{"compound": "V2CrO6", "space_group": "I-42m", "method": "MACE-MPA-0 (machine-learned potential)", "cell volume (18 atoms) [Å³]": 193.0}
{"compound": "CsBaCl3", "space_group": "Pnma", "method": "PBE", "volume of the conventional unit cell (20 atoms) [Å³]": 727.4}
{"compound": "TiNb2Mo", "space_group": "Immm", "method": "r²SCAN", "unit cell volume [Å³]": 136.4, "number of formula units Z": 2}
{"compound": "CdRuPSb", "space_group": "R3m", "method": "PBE", "unit cell volume (hexagonal axes) [Å³]": 282.2, "number of atoms in the cell": 12}
{"compound": "LiCaN", "space_group": "Pnma", "method": "r²SCAN", "unit cell volume [Å³]": 169.7, "number of atoms in the cell": 12, "volume per atom [Å³]": 14.14}
{"compound": "MnAuSi2", "space_group": "P4/mmm", "method": "r²SCAN", "unit cell volume (Z = 19) [Å³]": 1062}
{"compound": "Bi2Sc3Hf4N6", "space_group": "P-3m1", "method": "r²SCAN", "unit-cell volume (15 atoms) [Å³]": 222.0}
{"compound": "BaPbTi2O6", "space_group": "P4/mmm", "method": "RPBE", "unit cell volume [Å³]": 131.1, "number of formula units Z": 1}
{"compound": "Cd2HgSeTe2", "space_group": "P3m1", "method": "Stillinger-Weber (force field)", "volume of the conventional unit cell (Z = 1) [Å³]": 190.2}
{"compound": "Bi2SbS", "space_group": "R-3m", "method": "LDA", "unit-cell volume (hexagonal axes, Z = 3) [Å³]": 323.7}
{"compound": "2H-SiGe", "method": "r²SCAN", "cell volume V [Å³]": 85.14, "number of formula units Z": 2}
{"compound": "RePtSb", "space_group": "F-43m", "method": "PBEsol", "cell volume V (Z = 4) [Å³]": 232.9, "volume per atom [Å³]": 19.41}
{"compound": "orthorhombic PdSi", "method": "optPBE-vdW", "cell volume V [Å³]": 122.7, "number of formula units Z": 4}
{"compound": "La6C2BiSb", "space_group": "Fm-3m", "method": "WC", "unit-cell volume (Z = 4) [Å³]": 1103}
{"compound": "WVZrSnS8", "space_group": "P-1", "method": "HSE06", "cell volume V [Å³]": 258.6, "number of formula units Z": 1}
{"compound": "melilite-type Sr2ZnGe2O7", "method": "r²SCAN", "cell volume [Å³]": 354.2, "number of atoms in the cell": 24}